Computed values

tetragonal Ba$_{5}$Au$_{2}$O$_{8}$ (space group I4/mmm, tetragonal) by r2SCAN => unit-cell volume 526.0 Å³, number of atoms in the cell 30
monoclinic MgIn$_{2}$Se$_{4}$ (space group P2$_{1}$/m, monoclinic) by r2SCAN+rVV10 => unit-cell volume 384.0 Å³, number of formula units Z 2
Cu3Au-type Pt$_{3}$Sn by PBEsol => unit-cell volume (4 atoms) 64.30 Å³, volume per atom 16.07 Å³
hexagonal Mn$_{2}$Co$_{8}$Ir$_{10}$B (space group P$\bar{6}$m2, hexagonal) by r2SCAN => unit-cell volume 273.4 Å³, number of atoms in the cell 21
orthorhombic PtFeCoNi$_{5}$ (space group Immm, orthorhombic) by EAM (force field) => unit-cell volume (16 atoms) 177.9 Å³
monoclinic CaSF (space group C2/m, monoclinic) by HSEsol+SOC => unit-cell volume 206.7 Å³, number of atoms in the cell 12
Ga6P3AsSb2 (space group P3m1) by r2SCAN => unit-cell volume (12 atoms) 280.9 Å³, volume per atom 23.41 Å³
trigonal TeAs$_{2}$ (space group P$\bar{3}$m1, trigonal) by LDA => unit-cell volume (9 atoms) 218.7 Å³
orthorhombic In$_{3}$GaAs$_{4}$ (space group Amm2, orthorhombic) by PBEsol => unit-cell volume 428.6 Å³, number of formula units Z 2, volume per atom 26.79 Å³
Ca3Ni2Sn2 (space group Pbcm) by r2SCAN => unit-cell volume (Z = 4) 651.3 Å³
orthorhombic PtCu$_{5}$ (space group Cmmm, orthorhombic) by PBEsol => unit-cell volume 143.4 Å³, number of atoms in the cell 12, volume per atom 11.95 Å³
Zr3Hf2S7Se3 (space group P3m1) by rev-vdW-DF2 => unit-cell volume 346.8 Å³, number of formula units Z 1, volume per atom 23.12 Å³
hexagonal NbMoC$_{2}$ (space group P$\bar{6}$2m, hexagonal) by r2SCAN+D3(BJ)-ATM => unit-cell volume 130.4 Å³, number of formula units Z 3, volume per atom 10.87 Å³
tetragonal AlIr$_{2}$O$_{6}$ (space group P4$_{2}$/mnm, tetragonal) by r2SCAN => unit-cell volume 180.5 Å³, number of formula units Z 2
rhombohedral Pb$_{3}$ZnSTe$_{3}$ (space group R3m, rhombohedral) by PET-OMat-S (machine-learned potential) => unit-cell volume (hexagonal axes, 24 atoms) 941.1 Å³
C14 ScFe2 (space group P63/mmc) by PBE0 => unit-cell volume (12 atoms) 187.0 Å³
tetragonal Ba$_{2}$Zn$_{7}$Ge (space group P$\bar{4}$m2, tetragonal) by r2SCAN => unit-cell volume (10 atoms) 218.6 Å³, volume per atom 21.86 Å³
beta-Y2Si2O7 (space group C2/m) by SevenNet-0 (machine-learned potential) => unit-cell volume 295.7 Å³, number of formula units Z 2, volume per atom 13.44 Å³
monoclinic Ga$_{4}$PAsSb$_{2}$ (space group Cm, monoclinic) by SevenNet-0 (machine-learned potential) => unit-cell volume (16 atoms) 411.1 Å³, volume per atom 25.69 Å³
hexagonal NiCu (space group P$\bar{6}$m2, hexagonal) by PET-OMat-S (machine-learned potential) => unit-cell volume 22.39 Å³, number of formula units Z 1, volume per atom 11.19 Å³
tetragonal Sr$_{2}$Bi$_{5}$O$_{8}$Cl$_{3}$ (space group P4/mmm, tetragonal) by r2SCAN+rVV10 => unit-cell volume 331.4 Å³, number of atoms in the cell 18
monoclinic PbGeSiN$_{4}$ (space group Pm, monoclinic) by MACE-MPA-0 (machine-learned potential) => unit-cell volume (14 atoms) 194.1 Å³
monoclinic TlPaGeO$_{5}$ (space group C2/c, monoclinic) by r2SCAN => unit-cell volume (32 atoms) 538.6 Å³, volume per atom 16.83 Å³
hexagonal WC (space group P-6m2) by LDA => unit-cell volume 20.31 Å³, number of atoms in the cell 2